r2SCAN+rVV10 with HSE06 band edges gives AlGaAs2(100) (P-4m2) [zincblende (110)] with a CsCl(110) (Pm-3m) overlayer a valence offset (film less substrate) of -3.89 eV and a conduction offset (film less substrate) of 0.95 eV.
r2SCAN+rVV10 with HSE06 band edges gives In4Sn3O12(001) (P-1) with a RbO(011) (Immm) overlayer a valence offset (film less substrate) of 2.61 eV and a conduction offset (film less substrate) of 3.33 eV.
r2SCAN+rVV10 with HSE06 band edges gives Fe2O3(0001) (R-3c) with a SiO2(101) (I-42d) overlayer a valence offset (film less substrate) of -0.98 eV and a conduction offset (film less substrate) of 3.41 eV.
r2SCAN+rVV10 with HSE06 band edges gives La2GeI2(0001) (R-3m) with a MgTiO3(0001) (R-3) overlayer a valence offset (film less substrate) of -1.92 eV and a conduction offset (film less substrate) of 2.71 eV.
r2SCAN+rVV10 with HSE06 band edges gives F-43m AlAs(110) on F-43m Li2AgSb(110) a valence offset (film less substrate) of -1.55 eV and a conduction offset (film less substrate) of -0.233 eV.
r2SCAN+rVV10 with HSE06 band edges predicts that Ba3GeO(010) (Pnma) with a HfSe3(001) (P21/m) overlayer has a valence offset (film less substrate) of -0.359 eV and a conduction offset (film less substrate) of -0.113 eV.
r2SCAN+rVV10 with HSE06 band edges gives PbS(100) (Fm-3m) with a GeO2(100) (P42/mnm) overlayer a valence offset (film less substrate) of -3.68 eV.
r2SCAN+rVV10 with HSE06 band edges gives ThO2(110) (Fm-3m) with a LaFeO3(100) (Pnma) overlayer a valence offset (film less substrate) of 0.86 eV and a conduction offset (film less substrate) of -1.51 eV.
r2SCAN+rVV10 with HSE06 band edges predicts that I-42d ZnSnAs2(110) on F-43m CuI(110) (remark: not checked against measurements) has a valence offset (film less substrate) of 0.39 eV and a conduction offset (film less substrate) of -1.52 eV.
r2SCAN+rVV10 with HSE06 band edges predicts that RbLaO2(0001) (R-3m) with a WSe2(0001) (P63/mmc) overlayer has a valence offset (film less substrate) of -0.302 eV and a conduction offset (film less substrate) of -3.63 eV.
r2SCAN+rVV10 with HSE06 band edges gives F-43m GaAs(110) on Fm-3m Ba2MgWO6(110) a valence offset (film less substrate) of 3.21 eV and a conduction offset (film less substrate) of 0.224 eV.
r2SCAN+rVV10 with HSE06 band edges predicts that Sr2Nb2O7(010) (Cmc21) with a CdZnTe2(100) (P-4m2) [zincblende (110)] overlayer has a valence offset (film less substrate) of 2.60 eV and a conduction offset (film less substrate) of 0.0747 eV.
r2SCAN+rVV10 with HSE06 band edges gives As2O5(101) (P212121) with a RhF3(0001) (R-3c) overlayer a valence offset (film less substrate) of 1.59 eV and a conduction offset (film less substrate) of 1.00 eV.
HSE06 gives Si(110) (Fd-3m) with a ZnSiAs2(110) (I-42d) overlayer (remark: not checked against measurements) a valence offset (film less substrate) of -0.15 eV and a conduction offset (film less substrate) of 0.42 eV.
r2SCAN+rVV10 predicts that F-43m GaAs(111)A on F-43m GaP(111)B, fit 3 (remark: not checked against measurements) has a valence offset (film less substrate) of 0.46 eV and a conduction offset (film less substrate) of -0.40 eV.
r2SCAN+rVV10 with HSE06 band edges predicts that I4/mcm SrS2(001) on Fd-3m Si(100) has a valence offset (film less substrate) of 0.190 eV and a conduction offset (film less substrate) of 1.45 eV.